Sn2CdGeSeSTe2 (Pm), 1 + 1 superlattice; r2SCAN+rVV10; average distance from Ge to its 3 nearest neighbors 2.674 Å; average distance from Cd to its 3 nearest neighbors 2.939 Å